DFT results

GeNTe(1 1 -1) slab in C2/m, outermost layer Te, subsurface Ge / r2SCAN+rVV10 / surface energy 0.25 J m⁻²
CaZnOS in P63mc, (11-20) surface, 9.3 Å film / PBEsol / surface energy 0.79 J m⁻²
orthorhombic nickel germanide(0 0 1) slab in Pnma, without spin polarization / r2SCAN / surface energy 1.46 J m⁻²
HgCdSeS(01-15) slab in R3m / r2SCAN (remark: may be polar) / surface energy 0.42 J m⁻²
SiAs<sub>4</sub>Se<sub>8</sub>(2 1 0) slab in F-43m / r2SCAN+rVV10 (remark: perhaps lowered by a distortion) / surface energy 0.29 J m⁻²
YTlSeTe in P-6m2, (11-20) surface, 8.4 Å film / r2SCAN / surface energy 0.50 J m⁻²
Fe<sub>2</sub>Ni<sub>5</sub>Ga intermetallic in Fmmm, (1 1 1) surface / r2SCAN / surface energy 2.30 J m⁻²
pyrite-type SiP2 in Pa-3, (100) surface, ending in P over Si / r2SCAN / surface energy 0.61 J m⁻²
ScAsS(0001) slab in P3m1 / PBEsol / surface energy 0.06 J m⁻²
yttrium rhodium oxide (YRhO<sub>3</sub>) in Pnma, (3 0 1) surface / PBEsol (remark: may be polar) / surface energy 1.81 J m⁻²
AuAgCu<sub>2</sub> intermetallic in Pmmm, (1 1 0) surface, thickness t = 6.6 Å / r2SCAN+SOC / surface energy 1.14 J m⁻²
CdAlGe<sub>3</sub>Si<sub>3</sub>AsS(11-26) slab in R3m / r2SCAN / surface energy 1.05 J m⁻²
Sb<sub>3</sub>Te<sub>2</sub>S(0001) slab in P-3m1 / r2SCAN+rVV10 / surface energy 0.16 J m⁻²
IrSiS(1 1 0) slab in P2<sub>1</sub>/c / r2SCAN / surface energy 1.37 J m⁻²
ScPdGa intermetallic in P-6m2, (11-20) surface, thickness t = 8.7 Å / PBEsol / surface energy 1.69 J m⁻²
thallium terbium sulfide (TlTbS<sub>2</sub>) in R-3m, (0001) surface, alternative slab cut / r2SCAN+rVV10 (remark: may be polar) / surface energy 0.94 J m⁻²
mercury phosphide (HgP<sub>2</sub>) in Pna2<sub>1</sub>, (1 1 0) surface, outermost layer Hg, subsurface HgP<sub>2</sub> / r2SCAN / surface energy 0.36 J m⁻²
Cs4SiI3 in I-43m, (310) surface / r2SCAN (remark: perhaps lowered by a distortion) / surface energy 0.10 J m⁻²
zirconium ruthenium oxide (Zr<sub>6</sub>RuO) in P-1, (1 1 -1) surface / r2SCAN / surface energy 1.76 J m⁻²
Al4GeO8 in C2/m, (20-1) surface, ending in O over Al / r2SCAN / surface energy 1.10 J m⁻²
C<sub>6</sub>O<sub>2</sub>N<sub>4</sub>F<sub>6</sub>(1 0 0) slab in P2<sub>1</sub>/c / r2SCAN+rVV10 / surface energy 0.08 J m⁻²
Hf<sub>2</sub>PtGa<sub>2</sub> intermetallic in C2/m, (0 0 1) surface, thickness t = 8.6 Å / HISS+SOC (remark: doubtful: it includes the strain energy of another functional's geometry) / surface energy 1.96 J m⁻²
Y3Rh in Pnma, (011) surface / r2SCAN / surface energy 1.13 J m⁻²
Nb<sub>2</sub>Mo<sub>2</sub>Mn<sub>8</sub>InAlSn<sub>2</sub>(1 0 0) slab in P4/mmm / r2SCAN+rVV10 / surface energy 1.81 J m⁻²